{"formula": "Pb3HgS2Te2", "sg": "P3m1", "xc": "PET-OMat-S (machine-learned potential)", "unit cell volume (Z = 1) [Å³]": 310.4}
{"formula": "UFeSn intermetallic", "sg": "P6̄2m, No. 189", "xc": "DFT (PBEsol)", "remark": "doubtful", "unit cell volume [Å³]": 165.1, "number of formula units Z": 3}
{"formula": "calcium magnesium oxide Ca₅MgO₆", "sg": "C2/m, No. 12", "xc": "r2SCAN meta-GGA", "unit cell volume (Z = 2) [Å³]": 313.4}
{"formula": "TaAl", "sg": "P63/mmc", "xc": "PET-MAD-S 1.6 (machine-learned potential)", "unit cell volume [Å³]": 66.75, "number of formula units Z": 2}
{"formula": "nickel beryllium silicide Ni₂BeSi₂", "sg": "P4/mmm, No. 123", "xc": "r2SCAN meta-GGA", "unit cell volume (5 atoms) [Å³]": 56.05}
{"formula": "ScHOSe", "sg": "Cmc21", "xc": "HSE06+D3", "unit cell volume [Å³]": 273.8, "number of atoms in the cell": 16, "volume per atom [Å³]": 17.11}
{"formula": "Ga₂TeSe", "sg": "P3m1, No. 156", "xc": "PBEsol+D3(BJ)", "unit cell volume [Å³]": 204.4, "number of formula units Z": 2}
{"formula": "CoPd12Zn3", "sg": "P4/mmm", "xc": "r2SCAN meta-GGA", "unit cell volume [Å³]": 231.0, "number of atoms in the cell": 16}